Computed values

r2SCAN meta-GGA run on Sc3PtIn3Sn2 (P-62m, no. 189) finished: formation energy = -0.62 eV/atom
r2SCAN meta-GGA run on U2Ti3Si4 (P21/c) finished: sizes of spin moments (with spin-orbit coupling, U) = 1.76 μB, net spin moment (with spin-orbit coupling) = 0.41 μB per formula unit
WC run on NaBaSrO6I (F-43m) finished: bulk modulus = 88 GPa
r2SCAN+rVV10 run on SbTe3 (C2/m, no. 12) finished: interband ε2 (3 eV) = 1.9, interband ε2 (5 eV) = 0.71
DFT (PBEsol) run on Zr2Ta2FeCo (P42_12, no. 90), (1,1) superlattice finished: formation energy = -0.17 eV/atom
TM run on MgMo2Si2 (P4/mbm, no. 127) (remark: doubtful: it includes the strain energy of another functional's geometry) finished: formation energy = -0.44 eV/atom
ensemble Monte Carlo (on r2SCAN's valleys corrected by HSE06) run on Mg2In4Se3S5 (P3m1, no. 156) finished: fall of the electrons' velocity between the field of its maximum and twice that field = 28 %, maximum drift velocity of electrons = 1.69 10⁷ cm/s, field at which electrons reach 90% of their maximum velocity = 54 kV/cm, electron mobility along the field by Monte Carlo = 370 cm²/(V s), field at the electrons' peak velocity = 73 kV/cm, mean energy of electrons at 100 kV/cm = 0.601 eV
r2SCAN+rVV10 run on melt-quenched amorphous tantalum aluminum oxide (Al/(Ta+Al) = 0.41) (remark: a learned potential made the glass; this method failed its lab check; its conductivities tend to be low) finished: Allen-Feldman thermal conductivity (600 K) = 0.877 W/(m K)
G0W0 from r2SCAN run on As3Cl7 (P-1, no. 2) finished: calculated excess of the least direct gap over the band gap by G0W0, before the exciton = 0.03 eV
DFT-LDA run on Nb2Se3 (P21/m) finished: formation energy = -0.95 eV/atom
HSE06 hybrid DFT run on PdP2 (C2/c, no. 15), (100)-oriented surface, outermost layer P, subsurface Pd, from the bulk band edges finished: surface ionization energy = 5.60 eV